Simulation summary

## YPd$_4$Cu (I4/mmm, #139)
DFT-r2SCAN results
bulk modulus K: 146 GPa

## Mo$_2$Ir$_3$B$_5$ (Imm2, #44)
DFT-r2SCAN results
bulk modulus K: 311 GPa

## CsKAcBiTe$_4$ (P2/m, #10)
DFT-r2SCAN results
bulk modulus K: 25 GPa

## Mg$_4$Zn$_2$As$_2$Te$_3$ (I$\bar{4}$m2, #119)
r²SCAN+rVV10 results
bulk modulus K: 47 GPa

## Y$_2$MgSnO$_6$ (R3, #146)
DFT-r2SCAN results
bulk modulus K: 132 GPa

## Sr$_2$ZrAlO$_6$ (Fm$\bar{3}$m, #225)
DFT-PBEsol results
bulk modulus K: 162 GPa

## Mn$_2$P$_5$O$_{16}$ (P2/c, #13)
r²SCAN+U results
bulk modulus K: 49 GPa

## Sr$_3$EuRhO$_6$ (R$\bar{3}$c, #167)
DFT-r2SCAN results
bulk modulus K: 115 GPa